Calculated properties

When triclinic Fe2(C2O4)(HPO4)2·2H2O (P-1, No. 2) is calculated with r2SCAN+U+rVV10, the calculated least direct gap slope with log volume is -0.11 eV, the log moment slope with log volume is 0.01 and the hydrostatic bulk modulus is 39.8 GPa. We ran r2SCAN meta-GGA on orthorhombic CuCN2 (Cmcm, No. 63) and found that its calculated least direct gap slope with log volume is -0.04 eV and its log moment slope with log volume is 0.20.